rhombohedral Zr2SrO2 [R-3m, No. 166] was studied in a learned potential, on a structure that the potential relaxed and DFT didn't, where its V_MLIP (MLIP-relaxed geometry, not DFT-relaxed) equals 15.79 Å³ per atom, its ΔEf with both energy and relaxation from an ML potential instead of DFT equals -2.313 eV/atom and its energy relative to competing phases from a machine-learning potential, on a geometry optimized with the potential but not with DFT equals 149 meV per atom.